DFT results

phosphorene/tin diselenide vdW heterojunction / r²SCAN+rVV10 with HSE06 band edges (remark: unreliable, as it has next to no gap) / conduction-band offset (top layer minus the bottom layer): 1.073 eV